Formula	Symmetry	Functional	(ρλ)_max (worst transport axis) [×10⁻¹⁶ Ω m²]
ScZn$_{5}$	C2/m, no. 12	r2SCAN	14.9